DFT results

NiAsTe (#31) / SevenNet-l3i5 (machine-learned potential) / volume of the unit cell: 117.3 Å³ / number of atoms in the cell: 6 / volume per atom: 19.55 Å³
Pt5SnSb (P4/mmm) / PET-OMat-S (machine-learned potential) / volume of the conventional unit cell: 126.1 Å³ / number of atoms in the cell: 7
ZnHfMg (#129) / HISS / conventional cell volume (Z = 2): 117.2 Å³
Zn$_2$Tc$_3$W$_7$Hf$_4$ (#123) / r²SCAN / unit cell volume (16 atoms): 265.6 Å³
PtLi (#227) / PBE / volume of the conventional unit cell (16 atoms): 232.0 Å³
InAg$_2$ (#194) / PBEsol / cell volume (6 atoms): 110.7 Å³ / volume per atom: 18.45 Å³
trirutile Ta$_2$MgO$_6$ / PBE / cell volume: 209.0 Å³ / number of atoms in the cell: 18
Ga$_2$Au (#225) / r²SCAN / cell volume (Z = 4): 226.9 Å³ / volume per atom: 18.91 Å³
ordered PbSe$_{0.5}$Te$_{0.5}$ (#123) / r²SCAN / cell volume (4 atoms): 129.4 Å³ / volume per atom: 32.34 Å³
IrCo$_3$Fe$_4$ (#123) / r²SCAN / volume of the unit cell (Z = 1): 96.48 Å³
WTiP$_2$ (#44) / r²SCAN / unit cell volume: 117.7 Å³ / number of formula units Z: 2
HgNaLiF$_6$ (#149) / SevenNet-0 (machine-learned potential) (remark: doubtful: it relaxed to a cell whose proportions differ from the given one's by over 8%) / volume of the conventional unit cell (9 atoms): 119.5 Å³